DFT results

Crystal, Space group, Functional, Result
stillwellite-type BaBAsO5, -, r2SCAN meta-GGA, volume of the unit cell (Z = 3) 330.7 Å³
Ti8C4O3, C2/m, r2SCAN meta-GGA, unit cell volume 315.9 Å³; number of atoms in the cell 30
alpha-cristobalite GeO2, "P41212, #92", r2SCAN50+SOC, conventional cell volume (12 atoms) 180.6 Å³
trigonal PdTiP8, "P-31c, #163", r2SCAN meta-GGA, unit-cell volume 319.2 Å³; number of formula units Z 2; volume per atom 15.96 Å³
wurtzite GaN, P63mc, RPBE, unit cell volume 49.58 Å³; number of atoms in the cell 4
YNi2Al3, P6/mmm, DFT (PBEsol), volume of the unit cell 92.96 Å³; number of atoms in the cell 6
orthorhombic MgLi2Br4, "Cmmm, #65", LAK, cell volume V 335.2 Å³; number of atoms in the cell 14
orthorhombic GaZnCuTa, "Pmmm, #47", r2SCAN meta-GGA, conventional cell volume (Z = 1) 57.56 Å³